According to r2SCAN with HSE06 band edges, the F_i defect in Ba3NF3 (space group P2_1/m, monoclinic) (remark: further charges may be stable) has a zero-phonon energy for electron capture at a centre of charge 0 of 1.59 eV, a dFC (electron capture, initial charge state 0) of 0.63 eV, an average vibrational quantum for electron capture by a centre of charge 0 of 30 meV, a lower limit on the Huang–Rhys factor for electron capture by a center of charge 0 of 20.9, a classical barrier for electron capture by multiphonon emission at a center of charge 0 of 0.36 eV and a vertical emission energy for radiative electron capture by the 0 state of 0.95 eV.
According to r2SCAN meta-GGA, NiAl3Si2O10 (space group Pnn2) has a maximum local moment m_max of 0.89 μB, a saturation magnetization of 0.07 T and an energy of the lowest non-ferromagnetic order relative to the ferromagnetic state of 4 meV per magnetic atom.
According to r2SCAN+rVV10, K3La2SmTe6 (space group C2/m) has an electron effective mass along the b axis of 0.50 mₑ, an electron effective mass along a of 0.51 mₑ and an electron effective mass perpendicular to the ab plane of 0.69 mₑ.
At the r2SCAN meta-GGA level, the Mössbauer signal from 121Sb nuclei in InAu4GeSb2 (space group Fmmm, orthorhombic) shows a Sb IS vs. InSb of -1.54 mm/s, an antimony nuclear quadrupole coupling e²Qq of -1.08 mm/s, an electric field gradient Vzz at Sb of 2.45 ×10²¹ V/m² and an EFG asymmetry (Sb) of 0.16.
At the r2SCAN meta-GGA level, TiSSe (space group Pc, monoclinic) shows a formation energy of -1.15 eV atom⁻¹.
According to DFT (PBEsol), Fe3PdPt (space group I4mm, tetragonal) has an atomic volume of 12.8 Å^3/atom.
At the r2SCAN meta-GGA level, ordered CoGa0.75Al0.25 (space group P4/mmm, tetragonal) shows a largest local spin moment inside an integration sphere of 0.71 μB.
At the r2SCAN+rVV10 level, rock-salt RbCl shows a magnetic moment of 0.00 μB/atom.
According to r2SCAN meta-GGA, ZnCuLaP2 (space group P3m1, trigonal) has a maximum e33 over all directions of 0.39 C/m², a longitudinal d_max of 9.9 pC/N, a largest shear piezoelectric modulus d of 24.1 pC/N, a magnitude of the piezoelectric charge constant under hydrostatic pressure of 0.3 pC/N, a maximum longitudinal piezoelectric voltage coefficient of 41.8 mV m/N and a largest electromechanical coupling k_t² of 0.4 %.
At the r2SCAN meta-GGA level, AlZn4Ag2 (space group R-3m, rhombohedral) shows an ε1 at 633 nm of -32 and an imaginary part of the dielectric constant at a wavelength of 633 nm of 17.
According to r2SCAN meta-GGA, AuPd2Fe2 (space group C2/m, monoclinic) has a ρλ along the worst axis of 12.4 ×10⁻¹⁶ Ω m² and a spin polarization of the current of 72 %.
According to r2SCAN+rVV10, ordered LaSe0.75S0.25(110) (space group Cmmm, orthorhombic) (outermost layer half a plane of Se, subsurface 2 La) has a vertical relaxation of surface selenium (negative towards the centre of the slab) of -0.11 Å.
At the r2SCAN meta-GGA level, Cr7Ti6 (space group R-3m, rhombohedral) shows a ρλ along the worst axis of 24.8 ×10⁻¹⁶ Ω m² and a spin polarization of the current of -13 %.
According to r2SCAN+rVV10, PtK2CsO2 (space group Pnnm, orthorhombic) has an n-type DOS effective mass of 6.2 mₑ, an effective density of states at the conduction band edge at room temperature of 3.9e+20 cm⁻³, an E(next same-spin CB) − E(lowest CB) of 0.00 eV, a spin splitting between the conduction band edges of 1.19 eV, an effective hole mass of 10 mₑ and a valence-band density-of-states effective mass of 10 mₑ.
At the DFT (PBEsol) level, Ag2CdGeSe2Te2 (space group P1) shows an atomic volume of 28.7 Å^3/atom.
At the r2SCAN meta-GGA level, Pt3PdZr4 (space group Pm, monoclinic) shows a stiffness coefficient c11 of 229 GPa, a stiffness coefficient c12 of 160 GPa, a stiffness coefficient c13 of 141 GPa, a stiffness coefficient c22 of 242 GPa, a stiffness coefficient c23 of 142 GPa and a stiffness coefficient c33 of 187 GPa.